MgCd3S4 in P-43m was studied in the RPA on formation and cohesion (on r2SCAN's orbitals), where its cohesive energy in the random-phase approximation equals 2.93 eV per atom and its ΔEf^RPA equals -1.01 eV per atom.